Computed values

Compound & Space group & Theory & Result \\
\hline
tetragonal V$_{2}$Se & P4/nmm, #129 & r2SCAN+rVV10 & unit cell volume 95.34 Å³; number of formula units Z 2; volume per atom 15.89 Å³ \\
NdHg2 & P6/mmm & DFT (r2SCAN) & unit cell volume (3 atoms) 75.96 Å³; volume per atom 25.32 Å³ \\
trigonal ordered Ba$_{0.5}$Sr$_{0.5}$Sc$_{2}$O$_{4}$ & P$\bar{3}$1m, #162 & rigid-ion Morse (force field) & unit cell volume (14 atoms) 244.2 Å³ \\
In5P4Sb & I-4m2 & PET-OMAD-S (machine-learned potential) & unit cell volume 541.1 Å³; number of atoms in the cell 20 \\
rhombohedral KO$_{3}$I & - & DFT (PBEsol) & unit cell volume (hexagonal axes, 15 atoms) 255.6 Å³ \\
SrAgGa6 & P4/mmm & DFT (r2SCAN) & unit cell volume 162.0 Å³; number of atoms in the cell 8 \\
monoclinic Sc$_{4}$Zr$_{11}$GeS$_{30}$ & C2/m, #12 & DFT (r2SCAN) & unit cell volume (Z = 2) 2142 Å³ \\
ruthenium metal & - & EAM (force field) & unit cell volume (2 atoms) 27.16 Å³; volume per atom 13.58 Å³ \\
cubic aluminum nitride & F$\bar{4}$3m, #216 & rSCAN & unit cell volume (Z = 4) 83.40 Å³ \\
tetragonal LaPt$_{2}$GaGe & I4mm, #107 & DFT (PBEsol) & unit cell volume 191.4 Å³; number of formula units Z 2 \\
tetragonal AgMo$_{2}$O$_{6}$ & P4/mmm, #123 & DFT (r2SCAN) & unit cell volume (9 atoms) 113.0 Å³ \\
tetragonal Yb$_{2}$MgSi$_{2}$ & P4/mbm, #127 & r2SCAN+rVV10 & unit cell volume (Z = 2) 214.7 Å³; volume per atom 21.47 Å³ \\